First-principles data

PBEsol run on AgN2Nb (R-3m) finished: volume of the unit cell (hexagonal axes, Z = 3) = 157.7 Å³
r2SCAN run on As4CdGa4S (R3m) finished: unit cell volume (hexagonal axes) = 696.3 Å³, number of formula units Z = 3, volume per atom = 23.21 Å³
r2SCAN run on As3Co2Fe2PPd4 (Fmm2) finished: cell volume V (48 atoms) = 648.1 Å³
PET-OMAD-S+D3(BJ) (machine-learned potential) run on Ba2TiSnO6 (P4/mmm) finished: conventional cell volume = 130.3 Å³, number of atoms in the cell = 10
r2SCAN+rVV10 run on BaGeMn (P4/nmm) (remark: doubtful: this method may have relaxed the cell to another structure than the given one) finished: unit cell volume = 187.0 Å³, number of formula units Z = 2
r2SCAN run on titanium monotelluride (TiTe) (P6_3/mmc) finished: unit cell volume (4 atoms) = 92.72 Å³
PBEsol run on orthorhombic osmium diboride (Pmmn) finished: cell volume V (Z = 2) = 54.59 Å³
PBEsol run on As2Ba2Hg (Cmc2_1) finished: conventional cell volume = 628.5 Å³, number of formula units Z = 4
PET-OMat-S (machine-learned potential) run on GaAl3P3As (Pm) finished: unit-cell volume (8 atoms) = 172.1 Å³, volume per atom = 21.52 Å³
r2SCAN+rVV10 run on CsMn2AsTe (I4mm) finished: volume of the conventional unit cell (10 atoms) = 286.6 Å³
PET-OMat-S (machine-learned potential) run on Mg3BN3 (P63/mmc) finished: conventional cell volume (Z = 2) = 177.4 Å³, volume per atom = 12.67 Å³
HSE06+D3(BJ) run on Ga2SSe (P1) finished: cell volume V (12 atoms) = 267.8 Å³, volume per atom = 22.32 Å³
PET-OMat-S (machine-learned potential) run on SSeZn2 (P3m1) finished: unit cell volume (4 atoms) = 87.60 Å³, volume per atom = 21.90 Å³
r2SCAN+U+rVV10 run on MgMn3Cl8 (R-3m) finished: unit-cell volume (hexagonal axes, Z = 3) = 816.5 Å³
HSE06 run on SnGe7 (P-4m2) finished: unit cell volume = 194.9 Å³, number of formula units Z = 1, volume per atom = 24.37 Å³
r2SCAN+rVV10 run on zinc pyroarsenate (Zn2As2O7) (C2/c) finished: cell volume V (44 atoms) = 530.2 Å³
HSE06+D3 run on Ga2In2S3Se (P3m1) finished: cell volume = 200.9 Å³, number of formula units Z = 1, volume per atom = 25.11 Å³
r2SCAN run on MnNScSn (P-6m2) finished: volume of the conventional unit cell = 128.8 Å³, number of atoms in the cell = 8, volume per atom = 16.10 Å³
PBEsol run on Pb3Zn2HgTe6 (C2/m) finished: volume of the conventional unit cell (24 atoms) = 683.6 Å³, volume per atom = 28.48 Å³
MACE-MPA-0 (machine-learned potential) run on cubic germanium telluride finished: cell volume = 216.9 Å³, number of formula units Z = 4, volume per atom = 27.12 Å³
r2SCAN run on KGe3As3 (Pnma) finished: cell volume = 754.0 Å³, number of formula units Z = 4, volume per atom = 26.93 Å³
r2SCAN run on CMn2SnTh (Cmcm) finished: conventional cell volume (20 atoms) = 367.2 Å³, volume per atom = 18.36 Å³
PET-MAD-S 1.6+D3(BJ) (machine-learned potential) run on alpha-BeI2 (Ibam) finished: cell volume V = 405.0 Å³, number of atoms in the cell = 12
r2SCAN run on Ni6Pt5Ru (Pmmm) finished: unit cell volume = 156.7 Å³, number of atoms in the cell = 12